Computed values

Crystal, Symmetry, Theory, Result
In2SbTe, P4/mmm, DFT (r2SCAN), unit cell volume (Z = 1) 116.4 Å³
Cs4RbCuSb2, R-3m, DFT (r2SCAN), "unit cell volume (hexagonal axes, 24 atoms) 1062 Å³"
KScSn2O6, Amm2, DFT-PBEsol, unit cell volume 266.2 Å³; number of formula units Z 2; volume per atom 13.31 Å³
Na3CrO4, I-42m, DFT (r2SCAN), unit cell volume 233.1 Å³; number of formula units Z 2
AuInSe2, P1, r2SCAN-L, unit cell volume (Z = 2) 221.8 Å³
Ni3TeO6, R3, r2SCAN+U, "unit cell volume (hexagonal axes, 30 atoms) 312.9 Å³"
MnAl2Se3S, P1, DFT (r2SCAN), unit cell volume (Z = 1) 170.2 Å³
In2Ga3AlP4Sb2, Cm, DFT (r2SCAN), unit cell volume 595.5 Å³; number of atoms in the cell 24